First-principles data

r2SCAN run on Sc₂MnIr₂NiAl₂ (space group P-4m2) (remark: doubtful) finished: volume per atom = 15.0 Å^3/atom
r2SCAN run on SrMoNiP₂ (space group I-4m2) (remark: metallic, and in good metals electrons carry most of the heat) finished: B/G ratio = 2.05, compressional wave velocity = 5.15 km s⁻¹, transverse speed of sound = 2.80 km s⁻¹, average speed of sound = 3.12 km s⁻¹, ΘD = 351 K, minimum lattice thermal conductivity = 0.85 W m-1 K-1
r2SCAN run on stillwellite-type lanthanum borogermanate (space group P3₁) finished: theoretical band gap Eg = 4.87 eV
HSE06 with spin–orbit coupling run on Li8PbO6 (space group R-3), electrons finished: (S²σ/τ)_max at T = 300 K = 3.3 ×10¹⁰ W/(m K² s), (S²σ/τ)_max at T = 600 K = 8.9 ×10¹⁰ W/(m K² s), (S²σ/τ)_max at T = 900 K = 15 ×10¹⁰ W/(m K² s)
r2SCAN run on Sr2Ca3Mg2 (space group Cmmm) finished: nearest-neighbour Ca–Mg distance = 3.41 Å, nearest-neighbour Sr–Mg distance = 3.64 Å, dNN(Ca–Ca) = 3.90 Å
r2SCAN+U run on Ca₂MgFe(CO₃)₄ (space group P-1) (remark: the magnetic order is undecided) finished: net magnetic moment μ = 0.20 μB per atom
r2SCAN+rVV10 shifted to the HSE06 gap run on C₉H₁₃N₄NdO₉ (space group P-1) finished: static refractive index n(0) = 1.79, electronic dielectric constant = 3.19, 589 nm refractive index = 1.83, double refraction at long wavelengths = 0.348, double refraction for 589 nm light = 0.395, constringence = 23
r2SCAN run on Rh₂InSn (space group P4/mmm) (remark: doubtful) finished: Fermi velocity averaged over the Fermi surface = 5.169 10⁵ m/s